Simulation summary

orthorhombic MnCu$_5$ (#65) / r2SCAN meta-GGA / interband ε2 (3 eV) 15 / interband ε2 (5 eV) 5.5
hexagonal BaAg$_2$Zn$_3$ (#191) / r2SCAN meta-GGA / interband ε2 (0.5 eV) 67 / interband ε2 (0.75 eV) 41 / interband ε2 (1 eV) 33 / interband ε2 (1.25 eV) 28 / interband ε2 (1.5 eV) 22 / interband ε2 (2 eV) 14